Compound; Space group; Theory; Volume-specific absorption cross-section σ_abs/V of a small sphere in H₂O (400–700 nm) [μm²/μm³]; Volume-specific absorption cross-section σ_abs/V of a small sphere in H₂O (700–1350 nm) [μm²/μm³]
Ir3In2Sn2; C2/m; r²SCAN; 19; 5.7
tetragonal Sr2CaAu4Sn3; #115; r²SCAN; 19; 7.2